First-principles data

DFT (LDA) gives a neutral F interstitial in K2Li2PbO4 in C2/m (27-atom cell) a total spin moment per cell of 1 μ_B and a max. atomic spin moment m_s of 0.514 μ_B.
DFT (PBEsol) gives neutral V_Sb in triclinic AuSbS₂ in P1̄ (32-atom cell) a total spin moment per cell of 0.999 μ_B and a max. atomic spin moment m_s of 0.290 μ_B.
hybrid DFT (HSE06) gives a neutral N-on-C antisite in Ti4CrCN4 in R-3m (40-atom cell) a total spin moment per cell of 7.417 μ_B and a max. atomic spin moment m_s of 2.487 μ_B.
AM05 predicts that Pb_In in rhombohedral InGaZnO₄ in R3m (1 in 4) (remark: doubtful: the k-mesh, or the interpolation on it, may be too coarse) has a total spin moment per cell of 0.090 μ_B and a max. atomic spin moment m_s of 0.022 μ_B.
r²SCAN+D3(BJ) gives Si_As in rhombohedral Li₄BaAs₂ in R3̄m (1 in 14) (remark: doubtful: the moment doesn't fit the electron count, so bands are partly filled on this k-mesh) a total spin moment per cell of 0.852 μ_B and a max. atomic spin moment m_s of 0.222 μ_B.
mTASK predicts that neutral v_Gd (site 2 of 2) in triclinic Gd₂V₂O₇ in P1̄ (44-atom cell) (remark: not the ground state) has a total spin moment per cell of 54 μ_B and a max. atomic spin moment m_s of 6.783 μ_B.
DFT (PBEsol) gives Zr_Ag in trigonal AgAlS₂ in P3m1 (1 in 9) (remark: doubtful: the moment doesn't fit the electron count, so bands are partly filled on this k-mesh) a total spin moment per cell of 0.522 μ_B and a max. atomic spin moment m_s of 0.162 μ_B.
DFT (r2SCAN) gives Bi_Ni (6-fold site) in hexagonal Ni₂Mo₃O₈ in P6₃mc (1 in 4) a total spin moment per cell of 5 μ_B.
r²SCAN+rVV10 gives Cd_B in c-BP (1 in 27) (remark: doubtful) a total spin moment per cell of 0.407 μ_B and a max. atomic spin moment m_s of 0.024 μ_B.
DFT (LDA) gives N_O in monoclinic Cs₄RhO₄ in C2/m (1 in 16) a total spin moment per cell of 9 μ_B and a max. atomic spin moment m_s of 1.493 μ_B.
TM predicts that Si substituting for Sn (site 1 of 3) in MgMn6Sn6 in P6/mmm (16.7% Si) (remark: doubtful) has a total spin moment per cell of 13.08 μ_B.
DFT (PBEsol) gives Nb_Pb in rhombohedral Ni₂PbPtO₆ in R3 (1 in 4) (remark: doubtful: the result may have an error that comes from the set-up or the analysis) a total spin moment per cell of 0.108 μ_B.